Computed values

r²SCAN+rVV10 run on YBiTe3 (R3m), at 600 K finished: cubic-to-harmonic force ratio in percent at classical thermal displacements = 28, 100 × τ_4ph⁻¹/τ_total⁻¹ for heat-carrying modes = 12, percentage contribution of tunneling to thermal conductivity = 6
r2SCAN meta-GGA run on monoclinic fergusonite LuNbO4, at 300 K finished: cubic-to-harmonic force ratio in percent at classical thermal displacements = 14, 100 × τ_4ph⁻¹/τ_total⁻¹ for heat-carrying modes = 7, percentage contribution of tunneling to thermal conductivity = 8